DFT results

## ordered Rb0.75K0.25Cl in Pm-3m
PET-OMAD-S (machine-learned potential) results
E_form: -2.0 eV atom⁻¹

## KRbHg7 in P3m1
MACE-MPA-0 (machine-learned potential) results
E_form: -0.2 eV atom⁻¹

## NaSbSe2 in R-3m
r2SCAN+rVV10 results
E_form: -0.7 eV atom⁻¹

## Ba2MgAs2 in Cmc21
DFT-PBE results
E_form: -1.1 eV atom⁻¹